Computed values

We ran Boltzmann equation in r2SCAN+U on platinum vanadium oxide (PtVO4) (I41md, No. 109) (remark: without scattering by spins) and found that its ratio of the best direction's lattice thermal conductivity to the worst's at 300 K by the Boltzmann equation in r2SCAN+U is 1.53, its lattice thermal conductivity in its worst direction at 300 K by the Boltzmann equation in r2SCAN+U is 22.51 W/(m K) and its mean lattice thermal conductivity at 300 K by the Boltzmann equation in r2SCAN+U is 26.50 W/(m K).